At the r2SCAN level, samarium (Sm) (space group Fm-3m) shows a density of states at the Fermi energy of 1.24 per eV per atom, a Sommerfeld parameter γ from the bare DOS at EF of 2.92 mJ/(mol K²) and a density of 7.39 g/cm3. In the lab, Sm (α, R-3m) shows a Sommerfeld coefficient of 8.1 mJ/(mol K²). In the lab, Sm (α, rhombohedral, R-3m) shows a density of 7.52 g/cm³.